DFT results

In4Tl2Ho [Cmmm] was studied in r2SCAN, where its unit cell volume (Z = 4) equals 742.0 Å³. Within PET-OMat-S (machine-learned potential), Fe5Ge [P-3m1] is found to have a cell volume V (Z = 1) of 70.15 Å³ and a volume per atom of 11.69 Å³. Within PET-OMat-S (machine-learned potential), In4GaP3As2 [Imm2] is found to have a conventional cell volume of 530.0 Å³, a number of formula units Z of 2 and a volume per atom of 26.50 Å³. Within HSE06, V2BiYO8 [I-4m2] is found to have a conventional cell volume (24 atoms) of 330.2 Å³ and a volume per atom of 13.76 Å³.